DFT results

crystal  symmetry  case  functional  remark  result
Al4GeO8  C2/m  interstitial Ge, in the growth that favours it most  r²SCAN with HSE06 band edges  further charges may be stable  formation energy E_f of the defect with charge +4 for a Fermi level at the top of the valence band -6.01 eV; formation energy E_f of the defect with charge +3 for a Fermi level at the top of the valence band -3.96 eV; formation energy E_f of the defect with charge +2 for a Fermi level at the top of the valence band -2.95 eV; formation energy E_f of the defect with charge +1 for a Fermi level at the top of the valence band 1.32 eV; formation energy E_f of the defect with charge 0 for a Fermi level at the top of the valence band 4.94 eV
HgCdTe2  P-4m2  Pr on Hg's site, in the growth that favours it most  r²SCAN+rVV10 with HSE06 band edges  -  formation energy E_f of the defect with charge +1 for a Fermi level at the top of the valence band 0.83 eV; formation energy E_f of the defect with charge 0 for a Fermi level at the top of the valence band 1.55 eV
Cu2SiS3  Cmc21  interstitial S, in the growth that favours it most  r²SCAN with HSE06 band edges  further charges may be stable  formation energy E_f of the defect with charge 0 for a Fermi level at the top of the valence band 2.97 eV; formation energy E_f of the defect with charge -1 for a Fermi level at the top of the valence band 4.94 eV; formation energy E_f of the defect with charge -2 for a Fermi level at the top of the valence band 6.35 eV
germanium(IV) nitride  P31c, trigonal  Ni substituting for Ge (Ni_Ge), 6c site (0.08, 0.51, 0), in equilibrium with the host's decomposition products  r²SCAN with HSE06 band edges  further charges may be stable  formation energy E_f of the defect with charge +2 for a Fermi level at the top of the valence band 3.85 eV; formation energy E_f of the defect with charge +1 for a Fermi level at the top of the valence band 3.69 eV; formation energy E_f of the defect with charge 0 for a Fermi level at the top of the valence band 4.14 eV; formation energy E_f of the defect with charge -1 for a Fermi level at the top of the valence band 5.39 eV; formation energy E_f of the defect with charge -2 for a Fermi level at the top of the valence band 8.37 eV
TiBa2OF6  Cc, monoclinic  S substituting for F (S_F), Wyckoff position 4a at (0.06, 0.41, 0.18), chemical potentials most favourable to the defect  r²SCAN with HSE06 band edges  further charges may be stable  formation energy E_f of the defect with charge +3 for a Fermi level at the top of the valence band -6.02 eV; formation energy E_f of the defect with charge +2 for a Fermi level at the top of the valence band -4.00 eV; formation energy E_f of the defect with charge +1 for a Fermi level at the top of the valence band -1.62 eV; formation energy E_f of the defect with charge 0 for a Fermi level at the top of the valence band 2.23 eV; formation energy E_f of the defect with charge -1 for a Fermi level at the top of the valence band 5.49 eV
pentabismuth heptaoxide nitrate  P21/c, monoclinic  Sn substituting for Bi (Sn_Bi), position 4e, fractional coordinates 0.3, 0.56, 0.41, with the crystal's decomposition phases as atomic reservoirs  r²SCAN with HSE06 band edges  -  formation energy E_f of the defect with charge -1 for a Fermi level at the top of the valence band 4.48 eV
MgSb2O4  P42/mbc  Pm on Sb's site, in the growth that favours it most  r²SCAN with HSE06 band edges  further charges may be stable  formation energy E_f of the defect with charge 0 for a Fermi level at the top of the valence band 1.68 eV; formation energy E_f of the defect with charge -1 for a Fermi level at the top of the valence band 5.28 eV
ZnAgPS4  Pna21, orthorhombic  F substituting for S (F_S), Wyckoff position 4a at (0.17, 0.95, 0.85), chemical potentials most favourable to the defect  r²SCAN with HSE06 band edges  -  formation energy E_f of the defect with charge +1 for a Fermi level at the top of the valence band -0.24 eV; formation energy E_f of the defect with charge 0 for a Fermi level at the top of the valence band 1.93 eV; formation energy E_f of the defect with charge -1 for a Fermi level at the top of the valence band 3.50 eV
HfBaN2  P4/nmm, tetragonal  C substituting for N (C_N), Wyckoff position 2a at (0.75, 0.25, 0), chemical potentials most favourable to the defect  r²SCAN with HSE06 band edges  further charges may be stable  formation energy E_f of the defect with charge +1 for a Fermi level at the top of the valence band 2.67 eV; formation energy E_f of the defect with charge -1 for a Fermi level at the top of the valence band 2.68 eV
GeIrSe  P21, monoclinic  Cl substituting for Se (Cl_Se), Wyckoff position 2a at (0.34, 0.26, 0.94), chemical potentials most favourable to the defect  r²SCAN with HSE06 band edges  -  formation energy E_f of the defect with charge +1 for a Fermi level at the top of the valence band 0.39 eV; formation energy E_f of the defect with charge 0 for a Fermi level at the top of the valence band 1.13 eV; formation energy E_f of the defect with charge -1 for a Fermi level at the top of the valence band 2.00 eV
Lu2CaO4  Pnma, orthorhombic  O vacancy (V_O), 4c site (0.49, 0.25, 0.29), most favorable growth conditions for this defect  r²SCAN with HSE06 band edges  further charges may be stable  formation energy E_f of the defect with charge +2 for a Fermi level at the top of the valence band -6.44 eV; formation energy E_f of the defect with charge +1 for a Fermi level at the top of the valence band -3.41 eV; formation energy E_f of the defect with charge 0 for a Fermi level at the top of the valence band 0.59 eV
alpha-arsenic selenide  -  O substituting for Se (O_Se), lattice site 4e (0.13, 0.62, 0.6), growth environment where the defect forms most readily  r²SCAN+rVV10 with HSE06 band edges  -  formation energy E_f of the defect with charge 0 for a Fermi level at the top of the valence band 0.37 eV; formation energy E_f of the defect with charge -2 for a Fermi level at the top of the valence band 4.70 eV
CdZnTe2  I-42d  Sm on Cd's site, in the growth that favours it most  r²SCAN+rVV10 with HSE06 band edges  -  formation energy E_f of the defect with charge +1 for a Fermi level at the top of the valence band 0.40 eV; formation energy E_f of the defect with charge 0 for a Fermi level at the top of the valence band 2.26 eV; formation energy E_f of the defect with charge -1 for a Fermi level at the top of the valence band 4.17 eV
Zr3O3N2  Cmcm, orthorhombic  Dy substituting for Zr (Dy_Zr), 4c site (0, 0.19, 0.25), most favorable growth conditions for this defect  r²SCAN with HSE06 band edges  further charges may be stable  formation energy E_f of the defect with charge 0 for a Fermi level at the top of the valence band 2.94 eV; formation energy E_f of the defect with charge -1 for a Fermi level at the top of the valence band 3.39 eV
BiYSe3  P21/m, monoclinic  interstitial Se (Se_i), at the chemical potential limit most favorable to the defect  r²SCAN+rVV10 with HSE06 band edges  further charges may be stable  formation energy E_f of the defect with charge +4 for a Fermi level at the top of the valence band -0.07 eV; formation energy E_f of the defect with charge +3 for a Fermi level at the top of the valence band 0.23 eV; formation energy E_f of the defect with charge +2 for a Fermi level at the top of the valence band 0.43 eV; formation energy E_f of the defect with charge +1 for a Fermi level at the top of the valence band 0.84 eV; formation energy E_f of the defect with charge 0 for a Fermi level at the top of the valence band 1.24 eV; formation energy E_f of the defect with charge -1 for a Fermi level at the top of the valence band 3.11 eV
Ca4Al2Si2O11  C2  interstitial H, in the growth that favours it most  r²SCAN with HSE06 band edges  -  formation energy E_f of the defect with charge +1 for a Fermi level at the top of the valence band -1.64 eV; formation energy E_f of the defect with charge -1 for a Fermi level at the top of the valence band 6.02 eV